Computed values

According to HISS, the (110) surface of TaNbW2 (Fm-3m) (9.1 Å film) has a WF of 5.00 eV. According to r2SCAN+D3(BJ), SnNb2S3Se3 (#156) has a theoretical band gap of 0.00 eV. According to r²SCAN, Cu4Sr2AsP3 (#115) has a magnitude of e²qQ/h at the As site of 155 MHz and a maximum arsenic nuclear quadrupole resonance (NQR) frequency of 77.3 MHz. According to HSE06, Sc2S3 (R-3) (at 2 GPa) has a theoretical smallest direct gap of 2.775 eV. When Sc2S3 (Fddd) at ambient pressure is measured, the band gap is 2.8 eV. According to r2SCAN+U, CoHPO4·H2O (R-3) has an effective density of states for holes at T = 300 K of 7.3e+20 cm⁻³, an energy separation to the next valence band of the same spin of 0.00 eV and an absolute energy difference between the majority- and minority-spin VBMs of 0.01 eV. At the r²SCAN level, CoNdC2 (#9) (remark: 4f moments left out) shows a volume scaling exponent of the magnetic moment of 4.97 and a modulus of hydrostatic compression of 168 GPa. At the HSE06 level, nitrogen at the sulfur position in tetragonal GaAgS2 shows a (0/-) CTL above the VBM of 0.56 eV and a (0/-) CTL below the CBM of 1.69 eV. At the r²SCAN level, Sc3CoPt (P-1) shows a mean Bader charge on scandium atoms of 1.45 e, a mean Bader charge on cobalt atoms of -1.77 e and a mean Bader charge on platinum atoms of -2.58 e. At the SOGGA11 level, C6H4N2Se (#14) shows a theoretical smallest direct gap of 3.472 eV. At the PBEsol level, ZnHgBe2Te4 (#156) shows an electron effective mass of 0.11 mₑ. At the r²SCAN level, Sc3Y5S8 (#166) shows a DOS(EF) of 0.51 per eV per atom. According to r²SCAN, Ga5Ru6V (#71) has an EFG tensor eigenvalue Vzz for V of 0.19 ×10²¹ V/m², a quadrupole asymmetry parameter for vanadium of 0.12, a magnitude of e²qQ/h at the V site of 0.233 MHz and a maximum vanadium nuclear quadrupole resonance (NQR) frequency of 0.050 MHz. At the r²SCAN level, LiRh(CO3)2 (R-3) shows an EFG tensor eigenvalue Vzz for C of 2.71 ×10²¹ V/m², a quadrupole asymmetry parameter for carbon of 0.00, an EFG tensor eigenvalue Vzz for O of 12.4 ×10²¹ V/m², a quadrupole asymmetry parameter for oxygen of 0.86, a magnitude of e²qQ/h at the O site of 7.70 MHz and a maximum oxygen nuclear quadrupole resonance (NQR) frequency of 2.08 MHz. At the PBEsol level, Al2In4NP5 (#6) shows an average volume per atom of 21.8 Å^3/atom. According to r2SCAN+rVV10, R-3m Pt2Te3(0001) on P63/mcm Ti5Si3(10-10) has an ideal work of separation of 1.99 J/m2, a closest atomic contact across the interface of 2.61 Å and a contact potential difference (CPD) of 1.02 eV. At the r2SCAN+U level, VBaAs2O8 (#14) shows a Ba 5p orbital occupancy per atom of 5.9, a Ba 5p-band center vs. VBM (occupied states) of -11.40 eV, a V 3d orbital occupancy per atom of 3.0, a V 3d-band center vs. VBM (occupied states) of -3.21 eV, an As 4s orbital occupancy per atom of 0.5 and an As 4s-band center vs. VBM (occupied states) of -9.82 eV. According to r²SCAN, Ge4RuP4 (#1) (uniaxial [100] strain of -2.25%, laterally clamped) has an electron effective mass of 0.24 mₑ. According to HSE06 + spin-orbit coupling, Ga2Se5 (#12) has an intrinsic σ/τ along the most conductive axis at 900 K of 0.00028 ×10¹⁸ per Ω m s, an undoped σ/τ along the second-best conducting axis at 900 K of 9.1e-05 ×10¹⁸ per Ω m s and a lowest principal conductivity over scattering time at 900 K without doping of 3.3e-05 ×10¹⁸ per Ω m s. According to r2SCAN+U, Na3CeI4Br2 (C2) has a Br 4p-band center vs. VBM (occupied states) of -2.31 eV. According to r²SCAN, AuCu4Y (#216) has a plasma frequency of 3.59 eV, a root-mean-square Fermi velocity of 3.50 ×10⁵ m/s and a ρλ of 16.0 ×10⁻¹⁶ Ω m². At the r2SCAN and r2SCAN+rVV10 level, MgBa2P2 (#36) shows a low-frequency dielectric constant of 15.6. According to r²SCAN, Hf3MnAl3Si2 (P-62m) has a net magnetic moment μ of 0.00 Bohr magnetons per atom. According to SOGGA, InCu8 (#139) has a formation energy per atom of 0.01 eV atom⁻¹. At the r²SCAN level, Ga on Hf's site next to Y on Hf's site in HfZrO4 (Pc) (an ordered alloy) (remark: some electrons of Ga_Hf–Y_Hf(-4) may be the host's own; the host may rearrange around Ga_Hf–Y_Hf(-4)) shows a (2-/4-) CTL above the VBM of 4.68 eV. According to LDA, ZnPdRhCd (#216) (remark: without LO-TO splitting) has a highest-frequency Γ mode without LO–TO splitting of 212 cm⁻¹. According to r2SCAN+rVV10, against HSE06's band edges, nitrogen in an interstitial position in Cd3Se2S (#9) has an EC − ED of 0.59 eV and an energy separation between the deepest defect level and the nearest band edge of 0.59 eV. According to HSE06 + spin-orbit coupling, holes in Na2HPO3 (P21/c) (remark: The holes are so heavy that they may hop rather than move in bands, which the calculation assumes) has a maximum power factor per unit relaxation time (PF/τ) at 300 K of 4.7 ×10¹⁰ W/(m K² s), a maximum power factor per unit relaxation time (PF/τ) at 600 K of 6.1 ×10¹⁰ W/(m K² s) and a maximum power factor per unit relaxation time (PF/τ) at 900 K of 6.4 ×10¹⁰ W/(m K² s). At the PBEsol level, MgSe2 (Pnnm) shows an average volume per atom of 22.8 Å^3/atom. At the r2SCAN+rVV10 with HSE06 band edges level, a tellurium interstitial in GeSb2Te4 (#160) (at the defect's most favorable μ limit) shows an E_form (EF at midgap) of 2.55 eV. According to r2SCAN+U+rVV10, FeSi2O6 (C2/c) has an electron effective mass of 38.00 mₑ. At the r²SCAN level, Zn2Co3 (#166) shows a bulk modulus K of 162 GPa. According to r2SCAN+rVV10 with HSE06 band edges, MoSe2(0001) covered by TiS2(0001), fit 2 has a valence band discontinuity ΔEv (positive if higher in the film) of 0.0425 eV and a conduction band discontinuity ΔEc (positive if higher in the film) of -0.744 eV.